First-principles data

crystal, symmetry, theory, calculated least direct gap [eV]
orthorhombic Cl₄GeTl₂, Aea2, HSE06, 3.81